Simulation summary

Within DFT-PBEsol, Heusler ScPd2Al is found to have a ρ_ph(300 K) along the most conductive axis of 20.66 μΩ cm, a ratio of the largest to the smallest principal resistivity of 1.00, a Ziman resistivity ρ_e-ph at T = 77 K of 4.44 μΩ cm, a phonon-limited TCR at 300 K of 0.345 % per K, a Drude relaxation time at 300 K of 7.1 fs and a plasma frequency (PBEsol) of 5.79 eV.